Calculated properties

At the PET-OMat-S (machine-learned potential) level, LaYAl2 [Amm2, No. 38] shows a lowest optical phonon frequency at Γ (imaginary shown as negative) of 102.6 cm-1.